Simulation summary

r2SCAN+rVV10 run on amorphous Ti61La39 oxide (remark: a learned potential made the glass; this method failed its lab check; its conductivities tend to be low) finished: AF thermal conductivity at 100 K = 0.415 W/(m K), AF thermal conductivity at 150 K = 0.584 W/(m K), AF thermal conductivity at 200 K = 0.709 W/(m K), AF thermal conductivity at 250 K = 0.798 W/(m K), AF thermal conductivity at 400 K = 0.941 W/(m K), AF thermal conductivity at 500 K = 0.986 W/(m K)
r2SCAN run on orthorhombic Gd₃NSe₃ (Pnma, No. 62) finished: shortest Gd–N distance = 2.19 angstrom, shortest Gd–Se distance = 2.85 angstrom
r2SCAN run on cubic Li₂RhGa (F-43m, No. 216) finished: optical reflectivity at a wavelength of 589 nm = 66.76 %, index of refraction n for 589 nm light = 1.692, extinction coefficient at 589 nm = 3.621, extinction coefficient at 193 nm = 1.033
r2SCAN run on orthorhombic B₂Al₂N₃As (Pmm2, No. 25) finished: density of states N(E) averaged over approximately E_F ± 0.2 eV = 0.171 states/eV per atom
HSE06 run on KYPuCl6 (P-31c) finished: calculated bandgap = 1.72 eV
r2SCAN+rVV10 run on rhombohedral In₄SnSe₈ (R3m, No. 160) finished: shear modulus of elasticity = 16 GPa, tensile modulus = 44 GPa
r2SCAN run on tetragonal BaScCo₄P₄(001) slab (P4/mmm, No. 123), terminated by a half-occupied layer of Ba, with P beneath finished: work function φ = 1.80 eV
r2SCAN run on hexagonal PdGe (P6₃/mmc, No. 194) finished: PDOS(E_F) of palladium 4d orbitals per eV per atom of Pd = 0.23, PDOS(E_F) of germanium 4s orbitals per eV per atom of Ge = 0.078, PDOS(E_F) of germanium 4p orbitals per eV per atom of Ge = 0.44